Simulation summary

Within DFT-PBEsol, MnCoFe6 in Pmm2, orthorhombic is found to have a volume of the unit cell (Z = 1) of 78.81 Å³ and a volume per atom of 9.851 Å³.